| crystal | symmetry | system | theory | remark | computed bandgap energy [eV] | measured |
|---|---|---|---|---|---|---|
| lutetium indium fluoride (LuInF6) | Fm-3m, cubic | - | HSE06 hybrid DFT | - | 7.95 | - |
| DyMoO4F | P21/c, monoclinic | - | HSE06 hybrid DFT | 4f levels left out | 5.27 | - |
| Cd2(CN2)F2 | C2/m, monoclinic | - | HSE06 hybrid DFT | - | 3.47 | - |
| AlGe2Sb | I-42d, tetragonal | -0.8% isotropic strain within the (001) plane | LAK | - | 0.58 | - |
| K2Co3O6 | C2 | - | r²SCAN+U | - | 1.77 | - |
| bismuth copper oxide (BiCuO2) | P63/mmc, hexagonal | in the YCuO2 lattice | evGW0@r²SCAN | - | 0.89 | - |
| N2SeS2O2 | C2/c | - | HSE06 hybrid DFT | - | 2.32 | - |
| hexagonal sodium antimonide | P63/mmc, hexagonal | - | HSE06 hybrid DFT | - | 1.04 | band gap = 1.1 eV (hexagonal, Na3As type, n-type) |